Computed values

Crystal, Space group, Functional, Unit cell volume (Z = 2) [Å³]
Sc3Ti4WN8, I4/mmm, r2SCAN, 324.5